Calculated properties

Y2HfInN (P4/mmm)
functional: r²SCAN
volume of the conventional unit cell: 103.8 Å³
number of atoms in the cell: 5
volume per atom: 20.77 Å³

Pt5SbPb (P4/mmm)
functional: vdW-DF-cx
volume of the conventional unit cell: 129.5 Å³
number of atoms in the cell: 7

Y3PdCd2 (P4/mmm)
functional: PET-OMat-S (machine-learned potential)
volume of the conventional unit cell (6 atoms): 148.2 Å³

K2CdGeS4 (I-42m)
functional: GGA-PBEsol
volume of the conventional unit cell (16 atoms): 380.6 Å³
volume per atom: 23.78 Å³

Ti3GeO8 (P2/m)
functional: r²SCAN
volume of the conventional unit cell: 121.7 Å³
number of formula units Z: 1

Sc8C2N3 (C2/m)
functional: r²SCAN
volume of the conventional unit cell (26 atoms): 392.1 Å³

weissbergite (TlSbS2)
functional: OFR2
volume of the conventional unit cell (Z = 4): 424.8 Å³

HfTa2O6 (I4/mmm)
functional: MACE-MPA-0 (machine-learned potential)
volume of the conventional unit cell: 190.6 Å³
number of formula units Z: 2
volume per atom: 10.59 Å³

Na2Fe2OSe2 (I4/mmm)
functional: r²SCAN
volume of the conventional unit cell (Z = 2): 244.0 Å³

Pt5TlAs (P4/mmm)
functional: r²SCAN
volume of the conventional unit cell (7 atoms): 117.2 Å³

CdZnSeS (Pca21)
functional: r2SCAN+rVV10
volume of the conventional unit cell: 378.1 Å³
number of formula units Z: 4
volume per atom: 23.63 Å³

NbCu2Al (P63/mmc)
functional: GGA-PBEsol
volume of the conventional unit cell (8 atoms): 112.1 Å³